First-principles data

Formula; Space group; Case; Theory; Result
orthorhombic Gd2TiO5; -; (001) surface, O termination above Gd; r2SCAN; moment within spheres of topmost atoms (Gd) 6.78 μB
triclinic magnesium vanadium oxide (MgV4O10); P-1, No. 2; (01-1) surface, O (out of VO) termination above V (out of VO) and O; r2SCAN+U; moment within spheres of topmost atoms (V) 0.64 μB
orthorhombic barium cobalt ruthenium oxide (Ba3CoRu2O9); Cmcm, No. 63; (001) surface, half a layer of Co termination above BaO3; r2SCAN+U; "moment within spheres of topmost atoms (Co) 2.33 μB; moment within spheres of topmost atoms (Ru) 1.29 μB"